[DFT-r2SCAN] SrTb2O4 in Pnma: modulus of rigidity (G) = 66 GPa, Young modulus = 168 GPa
[DFT-r2SCAN] ordered Y3In0.25Al1.75 in I4/mcm: modulus of rigidity (G) = 40.7 GPa, Young modulus = 99.2 GPa, lateral contraction ratio ν = 0.22, theoretical density = 4.24 g/cm3, bulk modulus B = 58.9 GPa, universal anisotropy index A^U = 0.10
[r²SCAN+U] Ba2 O8 Ti3 Y1 in P4/mmm: modulus of rigidity (G) = 76.3 GPa, Young modulus = 194 GPa, lateral contraction ratio ν = 0.27, theoretical density = 5.81 g/cm3, bulk modulus B = 129 GPa, universal anisotropy index A^U = 0.65
[DFT-r2SCAN] Al1 Ge1 in Imm2: modulus of rigidity (G) = 35.4 GPa, Young modulus = 90.3 GPa, lateral contraction ratio ν = 0.28, theoretical density = 3.82 g/cm3, bulk modulus B = 65.7 GPa, universal anisotropy index A^U = 2.8
[DFT-r2SCAN] B12 Ba7 Ir12 in R-3m: modulus of rigidity (G) = 46.1 GPa, Young modulus = 122 GPa, lateral contraction ratio ν = 0.32, theoretical density = 9.91 g/cm3, bulk modulus B = 115 GPa, universal anisotropy index A^U = 1.5
[DFT-r2SCAN] Er1 In1 Pt1 in P-62m: modulus of rigidity (G) = 36.3 GPa, Young modulus = 98.6 GPa, lateral contraction ratio ν = 0.36, theoretical density = 12.5 g/cm3, bulk modulus B = 113 GPa, universal anisotropy index A^U = 0.75
[r²SCAN+rVV10] Br4 Cl2 Fr2 Te1 in I4/mmm: modulus of rigidity (G) = 8.1 GPa, Young modulus = 20.6 GPa, lateral contraction ratio ν = 0.26, theoretical density = 5.04 g/cm3, bulk modulus B = 14.6 GPa, universal anisotropy index A^U = 0.40
[DFT-r2SCAN] Cu4 Sc1 Ti1 Zn2 in P4/mmm: modulus of rigidity (G) = 49.1 GPa, Young modulus = 130 GPa, lateral contraction ratio ν = 0.33, theoretical density = 7.23 g/cm3, bulk modulus B = 127 GPa, universal anisotropy index A^U = 2.1